DFT results

Sr6Co2RuO12 (space group #12) by r2SCAN+U → total magnetic moment 6.00 μB per formula unit
BiSbTe3 (space group #160) by r2SCAN+rVV10 → total magnetic moment 0.00 μB per formula unit
MgGa2SnAs4 (space group #82) by r2SCAN+rVV10 → total magnetic moment 0.00 μB per formula unit
PdAuF5 (space group P-1) by HSE06 → total magnetic moment 0.00 μB per formula unit
PtAlO2 (space group R-3m) by PBE → total magnetic moment 0.00 μB per formula unit
Ba2Fe2OSe2Cl2 (space group #139) by HSE06 (remark: another spin order may be lower) → total magnetic moment 8.00 μB per formula unit
BaVAs2O8 (space group C2/m) by r2SCAN+SOC (remark: other calculations of this phase find no net moment) → total magnetic moment 1.00 μB per formula unit
MoCu2Al (space group #216) by WC (remark: another spin order may be lower) → total magnetic moment 0.57 μB per formula unit
FeSn (space group Cmmm) by LDA (remark: another spin order may be lower) → total magnetic moment 2.11 μB per formula unit
Cu3Au-type Ni3Pt by r2SCAN → total magnetic moment 2.71 μB per formula unit
Li2Ni3GeO6 (space group P2/m) by r2SCAN+U → total magnetic moment 0.00 μB per formula unit
B2 ScIr (space group Pm-3m) by revTPSS → total magnetic moment 0.00 μB per formula unit
Cs3HgAsS (space group #186) by r2SCAN+rVV10 → total magnetic moment 0.00 μB per formula unit
GdIr3Pt2 (space group #191) by HSE06 (remark: another spin order may be lower) → total magnetic moment 6.81 μB per formula unit
Hf2Ir2Co2GaAl (space group P-4m2) by SCAN (remark: other calculations of this phase find no net moment) → total magnetic moment 2.00 μB per formula unit
Rb2Ba(O2)2 (space group #72) by r2SCAN → total magnetic moment 0.00 μB per formula unit
Zn2SnGeN4 (space group Pmn21) by HSE06 → total magnetic moment 0.00 μB per formula unit
defect chalcopyrite CoGa2S4 by HSE06 (remark: other calculations of this phase find no net moment) → total magnetic moment 3.00 μB per formula unit
Fe5B2Bi (space group I4/mcm) by r2SCAN → total magnetic moment 0.00 μB per formula unit
ScTiAl4 (space group #216) by r2SCAN → total magnetic moment 0.89 μB per formula unit
ScInCrF6 (space group #5) by r2SCAN+U → total magnetic moment 4.00 μB per formula unit
Ba3LaB24 (space group #229) by r2SCAN → total magnetic moment 0.00 μB per formula unit
NaPbAs (space group #186) by r2SCAN → total magnetic moment 0.00 μB per formula unit
MgAl2SiN4 (space group I-42m) by r2SCAN → total magnetic moment 0.00 μB per formula unit
PrOs2 (space group Fd-3m) by r2SCAN (remark: 4f moments left out) → total magnetic moment 0.00 μB per formula unit
Zr2S3 (space group #12) by r2SCAN → total magnetic moment 0.00 μB per formula unit
ZrGeTe4 (space group Cmc21) by HSE06+D3 → total magnetic moment 0.00 μB per formula unit
RbScCl2F2 (space group #123) by r2SCAN → total magnetic moment 0.00 μB per formula unit
Fe3GaTl2 (space group #123) by WC (remark: doubtful; another spin order may be lower) → total magnetic moment 6.69 μB per formula unit
BaMnF3 (space group #221) by r2SCAN+U → total magnetic moment 0.00 μB per formula unit
FeBe3 (space group #59) by r2SCAN → total magnetic moment 0.00 μB per formula unit
Rb4PtZnO2 (space group C2/m) by r2SCAN+rVV10 → total magnetic moment 0.00 μB per formula unit